Within r²SCAN+rVV10, BaAgAuSb2 [I-4m2] is found to have a first-neighbor distance r(Ag–Sb) of 2.81 angstrom, a first-neighbor distance r(Au–Sb) of 2.81 angstrom and a first-neighbor distance r(Ba–Ag) of 3.73 angstrom.
Within r²SCAN+U, SrMnO4 [P21/c] is found to have an elastic constant C46 of -7.9 GPa.